[PBEsol] Zr2Pt2GaAl (space group P-6m2): density of states N(E) averaged over approximately EF ± 0.2 eV = 0.535 states/eV per atom, direction-averaged Drude plasma frequency = 5.582 eV, unscreened plasma energy in the basal plane = 3.751 eV, c-axis Drude plasma frequency = 8.084 eV, ⟨ρλ⟩ (orientational average) = 9.721 10⁻¹⁶ Ω m², bulk resistivity × MFP, basal plane = 20.53 10⁻¹⁶ Ω m²
[LDA] SnIn2Se2Te2 (space group R3m): density of states N(E) averaged over approximately EF ± 0.2 eV = 0.257 states/eV per atom
[MS1] Y3PdNiCuSi3 (space group P-6), (0001) in-plane biaxial strain of -1.2%: density of states N(E) averaged over approximately EF ± 0.2 eV = 0.295 states/eV per atom
[LDA] CrMn2Ni (space group P4/mmm), +1.5% [100] uniaxial strain, lateral dimensions fixed (remark: doubtful): density of states N(E) averaged over approximately EF ± 0.2 eV = 1.081 states/eV per atom, average band velocity magnitude at EF = 1.972 10⁵ m/s, spin polarization P close to the Fermi level = -15.77 %, highest spin moment of any atom = 2.858 μ_B
[PBEsol] ScCu4Cd (space group F-43m), (110) in-plane biaxial strain of +1.2%: density of states N(E) averaged over approximately EF ± 0.2 eV = 0.505 states/eV per atom, energy difference ΔE with respect to the unstrained lattice = 3.026 meV atom⁻¹, direction-averaged in-plane stress σip (positive for tension) = 2.806 GPa
[PBEsol] Al2In2N2PAs (space group Pmm2), (100) in-plane biaxial strain of +2%: density of states N(E) averaged over approximately EF ± 0.2 eV = 0.207 states/eV per atom, energy difference ΔE with respect to the unstrained lattice = 5.713 meV atom⁻¹, direction-averaged in-plane stress σip (positive for tension) = 2.713 GPa
[PBEsol] NbNiPd (space group I4mm): density of states N(E) averaged over approximately EF ± 0.2 eV = 0.684 states/eV per atom, average band velocity magnitude at EF = 3.189 10⁵ m/s
[PBEsol] Ti3Mo2Rh (space group P4/mmm): density of states N(E) averaged over approximately EF ± 0.2 eV = 0.931 states/eV per atom, isotropic shear modulus μ (Hill approximation) = 49.32 GPa, Hill-averaged Young's modulus = 136.5 GPa, C11 = 267.6 GPa, C12 = 180.3 GPa, C13 = 138.6 GPa
[MS-B86bl] LaPdGa (10-10) (space group P-62m), 18.6 Å slab: density of states N(E) averaged over approximately EF ± 0.2 eV = 0.682 states/eV per atom
[r2SCAN] MgSc3In (space group Cmcm), (110) surface, 9.1 Å film: density of states N(E) averaged over approximately EF ± 0.2 eV = 1.398 states/eV per atom
[PBEsol] YCuSn (space group P63mc): density of states N(E) averaged over approximately EF ± 0.2 eV = 0.163 states/eV per atom
[LAK] PbO2 (space group C2/m), +3% uniaxial strain along [010]: density of states N(E) averaged over approximately EF ± 0.2 eV = 0.148 states/eV per atom
[HSE06] W3MoCo2 (space group Fmm2), fixed Nb3MoCo2 cell: density of states N(E) averaged over approximately EF ± 0.2 eV = 0.647 states/eV per atom
[HSE06] YPd2Al (space group P63/mmc), at 12 GPa: density of states N(E) averaged over approximately EF ± 0.2 eV = 0.442 states/eV per atom
[LDA] Ir5Pt (space group Cmmm): density of states N(E) averaged over approximately EF ± 0.2 eV = 1.045 states/eV per atom
[HSE06] D022 niobium trialuminide: density of states N(E) averaged over approximately EF ± 0.2 eV = 0.073 states/eV per atom
[r2SCAN] Ti2N (space group P63/mmc): density of states N(E) averaged over approximately EF ± 0.2 eV = 1.019 states/eV per atom, direction-averaged Drude plasma frequency = 3.324 eV, unscreened plasma energy in the basal plane = 2.893 eV, c-axis Drude plasma frequency = 4.051 eV, ⟨ρλ⟩ (orientational average) = 10.02 10⁻¹⁶ Ω m², bulk resistivity × MFP, basal plane = 14.01 10⁻¹⁶ Ω m²
[PBEsol] TiPdGe (space group P-62m), +0.8% axial strain in the [0001] direction: density of states N(E) averaged over approximately EF ± 0.2 eV = 0.559 states/eV per atom, energy difference ΔE with respect to the unstrained lattice = 0.421 meV atom⁻¹, uniaxial normal stress (compression negative) = 0.891 GPa
[optB88-vdW] Hg4CdS3Se2 (space group I4mm): density of states N(E) averaged over approximately EF ± 0.2 eV = 0.438 states/eV per atom
[r2SCAN] TiAgZnGa (space group P4mm): density of states N(E) averaged over approximately EF ± 0.2 eV = 0.399 states/eV per atom, average band velocity magnitude at EF = 5.096 10⁵ m/s, direction-averaged Drude plasma frequency = 4.504 eV, unscreened plasma energy in the basal plane = 4.448 eV, c-axis Drude plasma frequency = 4.613 eV, ⟨ρλ⟩ (orientational average) = 14.32 10⁻¹⁶ Ω m²
[optB88-vdW] CaPt2GaPb (space group P4/nmm), -2.4% (001) biaxial strain, out-of-plane dimension fixed: density of states N(E) averaged over approximately EF ± 0.2 eV = 0.470 states/eV per atom
[r2SCAN] cubic titanium trialuminide, +1% (001) biaxial strain, out-of-plane dimension fixed: density of states N(E) averaged over approximately EF ± 0.2 eV = 0.562 states/eV per atom, average band velocity magnitude at EF = 5.345 10⁵ m/s, energy difference ΔE with respect to the unstrained lattice = 2.697 meV atom⁻¹, direction-averaged in-plane stress σip (positive for tension) = 2.676 GPa
[OFR2] Cs2WCl4I2 (space group I4/mmm): density of states N(E) averaged over approximately EF ± 0.2 eV = 1.391 states/eV per atom
[MS0] Hf2N (space group Pnnm): density of states N(E) averaged over approximately EF ± 0.2 eV = 0.435 states/eV per atom